DFT results

r2SCAN with the coupling to phonons run on Ca2Al3 [Fdd2] finished: γ (r2SCAN, with SOC correction if any) = 7.59 mJ/(mol K²)
r2SCAN with spin–orbit coupling run on ScFeIn2 [Cmcm] finished: iron orbital moment m_orb for S ∥ c = 0.068 μB, Fe orbital magnetic moment (spin quantization axis along b) = 0.070 μB
r2SCAN run on RhIr2Ga3 [P4/mmm] finished: ρ × λ (worst axis) = 20.9 ×10⁻¹⁶ Ω m²
r2SCAN+rVV10 run on Bi(0001) (R-3m) with a W2C(010) (Pbcn) overlayer finished: work of separation (WoS) = 1.97 J m⁻², shortest interatomic distance across the interface = 2.53 Å, work function of W2C minus that of Bi = 0.678 eV
HSE06 run on cubic rhenium(VI) oxide [Pm-3m] finished: calculated energy gap = 0.00 eV [experimental value: band gap 0 eV (metallic, no gap)]
r2SCAN+U run on Tl2Fe(SO4)2·6H2O [P21/c] finished: n-type DOS effective mass = 0.86 m_e, effective DOS Nc (T = 300 K) = 2e+19 cm^-3, energy separation to the next conduction band of the same spin = 0.07 eV, energy distance to the bottom of the conduction band of opposite spin = 0.02 eV, effective hole mass for density of states calculations = 21 m_e, effective density of states for holes at T = 300 K = 2.5e+21 cm^-3
r2SCAN with HSE06 band edges run on BaAgSeF [P4/nmm], point defect Br_Se, growth conditions most conducive to defect formation (remark: further charges may be stable) finished: formation energy at the VBM for charge state -1 = 4.06 eV
r2SCAN run on HfNb on amorphous Al2O3 (remark: a learned potential made the glass; this method failed a lab check: effective work function on HfO₂) finished: WF_eff = 3.83 eV
r2SCAN+rVV10 with HSE06 band edges run on CaGa2Se4 (calcium selenogallate) [I422], point defect N_Se finished: emission linewidth at 300 K for electron capture by the 0 charge state = 0.41 eV
r2SCAN+U+rVV10 run on CoAuF6 [P-1], (-212) surface, ending in half a plane of F over half a plane of F and F finished: atom-projected moment m of the Co atoms closest to the surface = 2.90 μB
r2SCAN+U run on NiPdAu2O4 [C2/m] finished: density of states at the Fermi level with spin-orbit coupling = 0.08 per eV per atom
HSE06+D3 run on B3 beryllium telluride finished: calculated smallest direct gap = 4.42 eV, calculated Eg (with SOC) = 2.21 eV, mass per unit volume = 5.33 g/cc, E_compound − E_competing phases = -451 meV atom⁻¹ [experimental value: smallest direct gap 4.2 eV, band gap 2.8 eV (indirect), density 5.09 g/cm³ (zincblende, calculated (X-ray) density)]
r2SCAN run on Mg2Cd2S3Se [Cmmm], neutral point defect H_i, 32-atom host supercell, chemical potentials taken from the elemental phases finished: E_f = 1.53 eV
r2SCAN with spin–orbit coupling run on CsNa2TlCl6 [R3] finished: spin splitting ΔEVB = 7 meV, spin splitting ΔCB = 0.00 meV
r2SCAN+U run on V2MoF8 [C2/m], at 300 K finished: intragrain lattice thermal conductivity along a for a grain size of 100 nm = 3.7 W/m-K, intragrain lattice thermal conductivity along b for a grain size of 100 nm = 5.2 W/m-K, single-grain lattice thermal conductivity κl (c axis, 100 nm grain) = 3.7 W/m-K
r2SCAN run on Cu2SnTe3 [Imm2] finished: photon-energy span of the hyperbolic band = 0.00 eV, chroma √(a*² + b*²) = 6, L* value = 64.8, CIELAB a* = -2, CIE 1976 colour parameter b* = -5, total solar absorptance of a smooth, flat surface = 63 %
r2SCAN run on ScGa(BO3)2 [R-3], (10-14)-oriented surface, O-terminated, with O and ScGaB2O2 beneath finished: Δz of surface O (positive away from the slab center) = -0.08 Å
r2SCAN run on Sr3Mg4Sn4 [Immm] finished: interband ε2 at 3 eV = 18, interband ε2 at 5 eV = 4.5
r2SCAN run on Mn3Ni20P6 [Fm-3m] finished: Mn 3d orbital occupancy per atom = 5.5, Mn 3d-band center vs. EF (occupied states) = -3.17 eV, Ni 3d orbital occupancy per atom = 8.9, Ni 3d-band center vs. EF (occupied states) = -2.28 eV, P 3p orbital occupancy per atom = 3.8, P 3p-band center vs. EF (occupied states) = -6.26 eV
r2SCAN run on HfTi5 [Immm] finished: mean Bader effective charge QB of Hf = -0.35 e
r2SCAN run on BaNi3Ag2 [P6/mmm] finished: mean Bader effective charge QB of Ba = 1.22 e, mean Bader effective charge QB of Ni = -0.18 e, mean Bader effective charge QB of Ag = -0.34 e
PBEsol run on TaRh2 [Cmmm] finished: V/N = 14.8 Å³/atom
r2SCAN run on YPt3Ga3 [R-3] finished: absorption cross section per particle volume (C_abs/V) for a small sphere immersed in water, 400 to 700 nm = 12 μm²/μm³, absorption cross section per particle volume (C_abs/V) for a small sphere immersed in water, 700 to 1350 nm = 4.0 μm²/μm³
r2SCAN run on Al3O3(PO4) [R3m] (remark: signs depend on the cell's orientation) finished: electronic term of the EO tensor element r22 = 0.26 pm/V, electronic term of the EO tensor element r13 = 0.07 pm/V, electronic term of the EO tensor element r51 = 0.07 pm/V, electronic term of the EO tensor element r33 = -0.43 pm/V